1. SrAlGe (P63/mmc): r²SCAN conventional cell volume 153.1 Å³, number of formula units Z 2, volume per atom 25.51 Å³